r2SCAN with HSE06 band edges run on Al₂AsP in P-4m2, Si_Al finished: transition level above valence band (+1/0) = 1.88 eV, transition level below conduction band (+1/0) = 0.04 eV